crystal & space group & case & functional & remark & result \\
\hline
monoclinic La$_{2}$YZrAs$_{4}$ (lanthanum yttrium zirconium arsenide) & P2/m & - & r2SCAN+rVV10 & - & elastic modulus c$_{11}$ 155 GPa; elastic modulus c$_{12}$ 43.6 GPa; elastic modulus c$_{13}$ 62.0 GPa; elastic modulus c$_{22}$ 153 GPa; elastic modulus c$_{23}$ 62.1 GPa; elastic modulus c$_{33}$ 145 GPa \\
trigonal silver fulminate (AgNCO) & - & - & r2SCAN+D3(BJ) & - & formation energy 0.34 eV per atom \\
orthorhombic Sr$_{2}$HfSe$_{4}$ (strontium hafnium selenide) & Pbam & - & PET-OMat-S (machine-learned potential) & - & lowest q = 0 optical phonon frequency ν$_{opt}$ (minus sign if imaginary) -38.55 cm⁻¹ \\
orthorhombic Ce$_{3}$ZnS$_{6}$ (cerium zinc sulfide) & Cmc2$_{1}$ & - & r²SCAN & - & ħω_p 0.20 eV; rms Fermi velocity ⟨v_F²⟩^(1/2) 0.14 ×10⁵ m/s; electrical resistivity times electron MFP 185 ×10⁻¹⁶ Ω m²; smallest principal plasma frequency 0.07 eV; largest intraband plasma frequency 0.27 eV; figure of merit ρλ along the optimal transport axis 119 ×10⁻¹⁶ Ω m² \\
cubic Sb$_{3}$TeSe$_{3}$ & I$\bar{4}$3m & - & r2SCAN+rVV10 & - & atomic volume 29.2 Å^3/atom \\
hexagonal Sc$_{2}$Fe$_{3}$Ge (scandium iron germanide) & P6$_{3}$/mmc & - & r²SCAN & - & ρλ product along the least favorable axis 126 ×10⁻¹⁶ Ω m² \\
C18H16BrNO4 & P21 & - & r2SCAN+rVV10 & - & abs(C$_{Q}$) for Br 582 MHz; highest nuclear quadrupole resonance frequency of bromine 291 MHz \\
rhombohedral Sn$_{2}$AgTeS$_{3}$ & R$\bar{3}$m & - & r2SCAN+rVV10 & - & main component V$_{zz}$ of the EFG tensor at Ag 13.1 ×10²¹ V/m²; η$_{Q}$(Ag) 0.00; main component V$_{zz}$ of the EFG tensor at Te -6.71 ×10²¹ V/m²; η$_{Q}$(Te) 0.00; main component V$_{zz}$ of the EFG tensor at S -6.18 ×10²¹ V/m²; η$_{Q}$(S) 0.78 \\
trigonal Mo$_{3}$OsBe$_{8}$ intermetallic & P3m1 & - & r²SCAN & - & minimum Be–Be interatomic distance 2.17 Å; nearest-neighbour Mo–Be distance 2.55 Å; nearest-neighbour Os–Be distance 2.57 Å \\
C14H8Cu2N6O & C2/c & - & r2SCAN+rVV10 & - & electron band mass 2.70 m0 \\
inverse trirutile Cr2WO6 & P42/mnm & temperature: 300 & HSE & without scattering by spins & κ$_{ph}$ at 300 K along the most thermally conductive direction, from the BTE at the HSE06 level 25.60 W m⁻¹ K⁻¹; average isotopically pure lattice thermal conductivity at 300 K (BTE, HSE06) 25.25 W m⁻¹ K⁻¹; lattice thermal conductivity κ$_{a}$ at 300 K (Boltzmann transport, HSE06 hybrid functional) 24.59 W m⁻¹ K⁻¹; κ$_{L}$ along b at 300 K (BTE, HSE06) 24.59 W m⁻¹ K⁻¹; HSE06 lattice thermal conductivity κ$_{lat}$ in the c direction at 300 K from the phonon Boltzmann equation 25.60 W m⁻¹ K⁻¹ \\
CuGaTe$_{2}$(110) (I$\bar{4}$2d) deposited on CuAlTe$_{2}$(110) (I$\bar{4}$2d) & - & - & r2SCAN+rVV10 with dielectric-dependent hybrid r2SCAN band edges & - & valence band discontinuity ΔE$_{v}$ (positive if higher in CuGaTe$_{2}$) 0.35 eV \\
tetragonal LaPtAlSi$_{2}$ (lanthanum platinum aluminum silicide) & I4mm & - & r²SCAN & - & bare Drude plasma energy 4.78 eV; minimum unscreened plasma energy over polarizations 3.82 eV; lowest-energy plasmon 15.43 eV; solar energy absorption of an opaque layer 43 %; light transmittance τ$_{v}$ of a 10 nm layer 22 %; spectral width of the hyperbolic regime 0.00 eV \\
cubic PtCu$_{2}$Al intermetallic & F$\bar{4}$3m & (1 1 0) facet, 6.3 Å thick film & EAM (force field) & - & surface formation energy 1.75 J/m^2 \\
ScRuCo2C & P4/mmm & -2% biaxial strain in the (001) plane & PET-OMat-S (machine-learned potential) & without LO-TO splitting & maximum zone-center phonon frequency (no LO-TO splitting) 620 cm⁻¹ \\
melt-quenched amorphous Ge$_{16}$As$_{6}$Sb$_{10}$S$_{68}$ (at.%) & - & - & r2SCAN+rVV10 & a learned potential made the glass & isochoric specific heat capacity from harmonic phonons at 100 K 0.267 kJ/(kg K); isochoric specific heat capacity from harmonic phonons at 150 K 0.346 kJ/(kg K); isochoric specific heat capacity from harmonic phonons at 200 K 0.395 kJ/(kg K); isochoric specific heat capacity from harmonic phonons at 250 K 0.425 kJ/(kg K); isochoric specific heat capacity from harmonic phonons at 300 K 0.445 kJ/(kg K); isochoric specific heat capacity from harmonic phonons at 400 K 0.466 kJ/(kg K) \\
tetragonal La$_{2}$Cu$_{3}$GaSn$_{4}$ intermetallic & P$\bar{4}$m2 & - & r²SCAN & - & electronic density of states at the Fermi level N(E$_{F}$) 0.24 per eV per atom \\
rhombohedral Tl$_{4}$Tb$_{3}$TmS$_{8}$ (thallium terbium thulium sulfide) & R$\bar{3}$m & - & r2SCAN+rVV10 & - & ab-plane effective electron mass 1.2 m0; m$_{e}$*[001] 0.70 m0 \\
LiLuSiO4 & Pnma & - & r2SCANh & - & electronic dielectric constant 2.95; lowest optical phonon frequency at Γ 71 cm⁻¹; highest zone-centre phonon wavenumber with the longitudinal-optical (LO) correction 1091 cm⁻¹ \\
rhombohedral Y$_{4}$Ir$_{2}$Au intermetallic & R$\bar{3}$m & - & r²SCAN & - & mean net atomic charge of Y from Bader analysis 1.62 e; mean net atomic charge of Ir from Bader analysis -2.48 e; mean net atomic charge of Au from Bader analysis -1.52 e \\
beta-ThCl$_{4}$ & - & - & r2SCAN and r2SCAN+rVV10 & - & electronic dielectric constant 3.63; ionic contribution to the dielectric constant 5.91; index of refraction (n) 1.91; birefringence magnitude 0.088; sub-bandgap reflectance 0.097; electronic part of the polarisability (α$_{el}$) 15.1 Å³ per formula unit \\
monoclinic Ni$_{4}$CdSb (nickel cadmium antimonide) & C2/m & - & MACE-MPA-0 (machine-learned potential) & - & lowest q = 0 optical phonon frequency ν$_{opt}$ (minus sign if imaginary) -52.29 cm⁻¹ \\
triclinic C$_{14}$H$_{14}$N$_{4}$O$_{4}$ & P$\bar{1}$ & biaxial ε$_{∥}$ = +3%, (001) plane & TM & - & calculated direct gap E$_{g}$,dir 1.758 eV \\
Ti3Au4Al & I4/mmm & - & r²SCAN & - & ρλ product along the least favorable axis 76.3 ×10⁻¹⁶ Ω m²; current spin polarization -23 % \\